Calculated properties

Calculations on ScIn4 (Cmmm) with r2SCAN yield a volume of the conventional unit cell of 467.0 Å³ and a number of atoms in the cell of 20. With MACE-MPA-0 (machine-learned potential), we obtain for Hg2SeTe (P-4m2) a volume of the conventional unit cell of 136.2 Å³, a number of atoms in the cell of 4 and a volume per atom of 34.06 Å³. With PBEsol, we obtain for Pb7MgS8 (C2/m) a unit cell volume (Z = 2) of 790.8 Å³. With MACE-MPA-0 (machine-learned potential), we obtain for GaAlCaSe4 (Ama2) a unit cell volume (Z = 4) of 734.3 Å³. With r2SCAN+SOC, we obtain for Co3RhRu2Ta2 (C2/m) a cell volume of 211.6 Å³ and a number of formula units Z of 2. With SevenNet-0 (machine-learned potential), we obtain for rock-salt zinc oxide (Fm-3m) a unit cell volume (8 atoms) of 81.47 Å³. Calculations on InSbSeTe2 (Cm) with rev-vdW-DF2 yield a unit cell volume of 599.4 Å³ and a number of formula units Z of 4. With PET-OMAD-S (machine-learned potential), we obtain for IrRuSrAs2 (I-4m2) a unit-cell volume (10 atoms) of 195.5 Å³ and a volume per atom of 19.55 Å³. With PBE, we obtain for ZrCuTlSe3 (Cmcm) a unit cell volume of 590.2 Å³ and a number of formula units Z of 4. With SevenNet-0 (machine-learned potential), we obtain for RhRuNbSc (F-43m) a conventional cell volume (Z = 4) of 263.2 Å³. With r2SCAN, we obtain for theta-Ga2Cu a cell volume (Z = 1) of 45.54 Å³. With r2SCAN, we obtain for In4FeY (Cmcm) a unit cell volume (24 atoms) of 542.9 Å³. Calculations on L12 Pt3Tm with optB86b-vdW yield a unit-cell volume (4 atoms) of 66.96 Å³. With PBEsol, we obtain for alpha-quartz silica (P3121) a unit cell volume of 116.1 Å³, a number of formula units Z of 3 and a volume per atom of 12.90 Å³. With r2SCAN, we obtain for cubic nickel diphosphide a unit cell volume (12 atoms) of 161.0 Å³ and a volume per atom of 13.42 Å³. With r2SCAN+rVV10, we obtain for ZnAg2SiTeSe3 (Cm) a cell volume V of 400.5 Å³ and a number of formula units Z of 2.